CaMgMn2O4 (Cmmm) by r2SCAN, with HSE06's ε∞ => static dielectric constant κ 20.0
Be4Co (I4/m) by r2SCAN => magnetic moment per atom 0.00 Bohr magnetons per atom
InAl2Cu4BS8 (C2), (001)-plane biaxial strain: +1%, cell clamped out of plane by r2SCAN => electron effective mass 0.24 m_e
V3SrNa2O9 (P2_1/c) by r2SCAN+U => E above hull 0.0 meV atom⁻¹, volumetric mass density 3.55 g cm⁻³
Rb2Na2Mg3ZnAs4 (Fmm2) by vdW-DF2 (remark: doubtful: the gap is so narrow that the bands may be inverted) => directionally averaged hole effective mass (harmonic mean) 0.570 m_e
BiNaO2 (C2/c) by r2SCAN => electron effective mass 0.41 m_e
NH4AgMoSe4 (P1) by r2SCAN+rVV10 => E above hull 43 meV atom⁻¹, E_coh per atom 3.45 eV atom⁻¹, volumetric mass density 4.52 g cm⁻³
V2MnBaK2O8 (P-3m1), neutral O monovacancy (v_O) (5-fold site), 28-site supercell by r2SCAN+rVV10 => total magnetization of the cell 10 μB, largest on-site spin moment 4.341 μB
Bi3Mg4Rb (P4/mmm) by r2SCAN => lowest ω_opt(Γ) (< 0 if imaginary) 40.99 cm⁻¹, orientation-averaged phonon thermal conductivity at 300 K 1.554 W/mK, lattice thermal conductivity perpendicular to the c axis at 300 K 2.118 W/mK, c-axis phonon thermal conductivity κ_ph at T = 300 K 0.426 W/mK, directionally averaged lattice thermal conductivity at 300 K without isotope scattering 1.603 W/mK
In2Au3Pr (P6_3/mmc), wavelength: 633, thickness: 10 by PBEsol, for the best-conducting or the mean polarisation (remark: above a zero of ε1 at 0.62 eV that is too damped to count) => ħω_p of the lowest plasmon (most conductive polarisation or polarisation average) 11.23 eV
Mo4Na3K5O16 (P1), interstitial O (O_i) by r2SCAN with HSE06 band edges => number of unpaired electrons in the +1 charge state 1, number of unpaired electrons in the 0 charge state 0.00, number of unpaired electrons in the -1 charge state 1, number of unpaired electrons in the -2 charge state 0.00
SnF4 (001) (I4/mmm)/AgGaS2 (101) (I-42d) junction by r2SCAN+rVV10 with HSE06 band edges => valence band offset ΔE_v (positive if lower in AgGaS2) -4.87 eV, conduction band offset ΔE_c (positive if lower in AgGaS2) -1.60 eV